Nb2AlC MAX phase (P6_3/mmc) / BEEF-vdW / bulk modulus: 176 GPa [lab value: bulk modulus = 208 GPa (anvil cell compression)]
Rb3Mn2F7 (I4/mmm) / r2SCAN+U / bulk modulus: 52 GPa
Bi3SbTe4Se2 (R-3m) / r2SCAN+rVV10 / bulk modulus: 31 GPa
Pd4PtAu4 (I4/mmm) / DFT-r2SCAN / bulk modulus: 180 GPa
Se8S (P2/c) / r2SCAN+rVV10 / bulk modulus: 17 GPa
Al3AsSb2 (P3m1) / DFT (LDA) / bulk modulus: 61 GPa
Ca3O2(AsO4) (Cmc2_1) / DFT-r2SCAN / bulk modulus: 75 GPa
LaCuZn (Pmma) / DFT-r2SCAN / bulk modulus: 62 GPa
Li2Rh (P6/mmm) / DFT-r2SCAN / bulk modulus: 70 GPa
Cu3GaS4 (Pmn2_1) / DFT-r2SCAN / bulk modulus: 87 GPa
Rb2NbI6 (Fm-3m) / AM05 / bulk modulus: 10 GPa
YSc5S6 (C2/m) / DFT-r2SCAN / bulk modulus: 105 GPa
Mn2Rh3Bi (P4/nmm) / DFT-r2SCAN / bulk modulus: 166 GPa
pyrochlore Sn2Nb2O7 / DFT-r2SCAN / bulk modulus: 153 GPa
Gd2Ni3Si5 (Ibam) / DFT-r2SCAN / bulk modulus: 141 GPa
Nb3W6Ta2Mo (Immm) / DFT-r2SCAN / bulk modulus: 259 GPa